crystal; space group; system; theory; remark; result; expt.
CaMgSn; No. 62; electron transport; HSE06+SOC; -; "Seebeck coefficient α for a doping density of 1e+18/cm³ at 900 K -45 μV/K; Seebeck coefficient α for a doping density of 1e+19/cm³ at 900 K -50 μV/K; Seebeck coefficient α for a doping density of 1e+20/cm³ at 900 K -95 μV/K; Seebeck coefficient α for a doping density of 1e+21/cm³ at 900 K -106 μV/K"; -
Sn9Si; No. 160; under biaxial strain of +3% in the (0001) plane; HSE06; -; "mean density of states in a window of roughly ±0.2 eV centred on EF 0.050 states/eV per atom; E_strain 18.51 meV atom⁻¹; average in-plane stress (tensile positive) 2.792 GPa"; -
cubic ZrO2; Fm-3m; -; r2SCAN; -; "wavenumber of the lowest-lying optical phonon at the Brillouin zone centre (negative if imaginary) 243.2 1/cm; ε∞ (isotropic average) 5.316; long-wavelength refractive index n∞ averaged over polarisation directions 2.306; double refraction (ne − no) 0.000"; "electronic permittivity = 4.8 (cubic), refractive index = 2.16 (cubic, single crystal, at 589 nm, synthetic cubic zirconia gem); ZrO2 (baddeleyite, P21/c): size of the birefringence = 0.07 (single crystal, at 589 nm)"
IrNi14Ga; No. 38; point defect V(Ni)^{×} (site 6 of 7), 48-atom supercell, referenced to the pure elements; PBEsol; -; defect formation energy 1.29 eV; -
Sr2Rh; -; film, in (111) orientation,, roughly 8 Å in thickness, outermost Sr sites occupied by Ca; MS-B86bl; -; mean density of states in a window of roughly ±0.2 eV centred on EF 1.014 states/eV per atom; -
Ca7In10; R-3m; -; r2SCAN; -; E_f -0.46 eV atom⁻¹; -
NdRuSi2; No. 11; -; r2SCAN; -; "electric field gradient Vzz at Ru -3.19 ×10²¹ V/m²; ηQ(Ru) 0.24; unsigned quadrupole coupling constant (QCC) of Ru 35.5 MHz; highest zero-field quadrupole resonance frequency of the Ru nuclei 10.5 MHz"; -
ScIr2Ga; P4/mmm; -; r2SCAN; -; "position of the reflectivity dip 400 nm; reflectance R(λ_dip) 38 %"; -
ZrTaSn; I4/mmm; -; r2SCAN; -; "interband part of Im ε(ω) at a photon energy of 3 eV 14; interband part of Im ε(ω) at a photon energy of 5 eV 11"; -
Hf–O glass (33.3 at.% Hf and 66.7 at.% O); -; point defect C(O), average over sites; r2SCAN; "the same calculation in HSE06 failed its lab check; a learned potential made the glass"; "trap level Et − Ev (+2/+1) 2.05 eV; trap level Et − Ev (+1/0) 2.27 eV; trap level Et − Ev (0/-1) 2.54 eV; trap level Et − Ev (-1/-2) 2.48 eV; trap level Et − Ev (+2/0) 2.16 eV; trap level Et − Ev (+1/-1) 2.41 eV"; -
BaCa2; No. 71; -; r2SCAN; -; "elastic shear modulus 6.8 GPa; Young's modulus E 17.4 GPa; Poisson's ratio 0.28; volumetric mass density 2.40 g/cm3; bulk modulus of elasticity 13.0 GPa; universal anisotropy index (5G_V/GR + KV/KR − 6) 4.3"; -
BaCaMgAsP; No. 36; -; r2SCAN+rVV10; -; "electric field gradient Vzz at As 4.78 ×10²¹ V/m²; ηQ(As) 0.69; unsigned quadrupole coupling constant (QCC) of As 36.0 MHz; highest zero-field quadrupole resonance frequency of the As nuclei 19.4 MHz; electric field gradient Vzz at P -1.97 ×10²¹ V/m²; ηQ(P) 0.45"; -